[PBE] γ′-Ni4N: magnetic moment = 1.49 μB per formula unit
[PBE] cubic Mn3S4 (Fd-3m): magnetic moment = 3.01 μB per formula unit